r2SCAN+rVV10 gives KCmTe₂ (R3̄m, No. 166) an enthalpy of formation of -1.57 eV atom⁻¹. r2SCAN shifted to the HSE06 gap gives Rb(HF)(H2PO4) (Pna21) a n_a(589 nm) of 1.48, a real part of the refractive index for E ∥ b at 589 nm of 1.49 and a real part of the refractive index for E ∥ c at 589 nm of 1.47. r2SCAN+rVV10 predicts that HgK₂Rb₂Sb₂ (R3̄m, No. 166) has a distance to the convex hull of 0.0 meV per atom, an energy of cohesion of 1.95 eV atom⁻¹, a ρ of 3.62 g/cc and an energy of formation including the spin-orbit interaction of -0.556 eV atom⁻¹. DFT-r2SCAN gives CuPd₂Hf (I4/mmm, No. 139) a V/N of 15.2 A^3/atom. r2SCAN+U+rVV10 predicts that CoCuKCl₅ (C2/c, No. 15) has a distance to the convex hull of 42 meV per atom and a ρ of 2.92 g/cc. r2SCAN+rVV10 predicts that vacancy-ordered double perovskite Rb₂TeI₆(1 0 0) surface (P4/mnc, No. 128) (I termination above I and Rb₂TeI₂) has a surface energy per unit area of 0.17 J/m^2. r2SCAN+rVV10 predicts that Ca₄Se₃S (P2/c, No. 13) (300 K) has a phonon thermal conductivity (κ_ph) of 9.1 W/mK, a κ_lat without phonon-isotope scattering of 9.5 W/mK, a lattice thermal conductivity at a crystallite size of 100 nm of 5.2 W/mK, a lattice heat diffusivity of 5.8 mm²/s, a C_V per unit volume of 1.56 MJ/(m³ K) and a heat-capacity-weighted anharmonic linewidth (% of frequency) of 0.83. r2SCAN+U predicts that Co2IO6 (P2/m) has an electron effective mass of 5.00 m0. r2SCAN+rVV10 predicts that SnSbAsSe (R3m) has an EFG V_zz (As) of -5.59 ×10²¹ V/m², an asymmetry parameter η of the As EFG tensor of 0.00, an As NQCC (absolute value) of 42.1 MHz, an As NQR frequency ν_NQR (highest line) of 21.0 MHz, an EFG V_zz (Se) of -1.93 ×10²¹ V/m² and an asymmetry parameter η of the Se EFG tensor of 0.00. r2SCAN+rVV10 gives C₆H₈CdI₂N₄(0 0 1) surface (C2/c, No. 15) (H termination above CH) an outward relaxation of surface H atoms relative to the slab center of -0.11 Å. DFT-HSE06 predicts that CaGe₂Te₃ (Immm, No. 71) (remark: doubtful) has an electron effective mass of 0.12 m0. r2SCAN+rVV10 gives ScTe₂ (Immm, No. 71) a Sc 3d partial density of states at the Fermi level per eV per Sc atom of 0.21, a Te 5s partial density of states at the Fermi level per eV per Te atom of 0.009 and a Te 5p partial density of states at the Fermi level per eV per Te atom of 0.30.